Crystal  Space group  Theory  Remark  Magnetic moment [μB per formula unit]
Pt<sub>2</sub>CuO<sub>3</sub>  Cccm, no. 66  r²SCAN+rVV10  -  0.00
Ba3Fe3N5  P-1  DFT (r2SCAN)  -  0.00
La<sub>2</sub>GdO<sub>4</sub>Cl  P4/mmm, no. 123  DFT-PBEsol  other calculations of this phase find no net moment  7.00
La<sub>3</sub>B<sub>2</sub>N<sub>3</sub>  P2/m, no. 10  DFT (r2SCAN)  -  0.00
CaZn2As2  P-3m1  r²SCAN+rVV10  -  0.00
Ni<sub>2</sub>Pt<sub>3</sub>Fe  Pmmm, no. 47  DFT-PBEsol  another spin order may be lower  5.51
InPdCl<sub>7</sub>  C2/m, no. 12  r²SCAN+rVV10  -  0.00
Al<sub>5</sub>Co  P-3m1, no. 164  DFT (LDA)  another spin order may be lower  0.60
LiCl·6H<sub>2</sub>O  C2, no. 5  DFT (r2SCAN)  -  0.00
zircon-type thorium germanate  -  hybrid DFT (HSE06)  -  0.00
Ba2RuSnO6  P4/mmm  revTPSS  another spin order may be lower  2.13
tetragonal SrSnO3  I4/mcm  hybrid DFT (HSE06)  -  0.00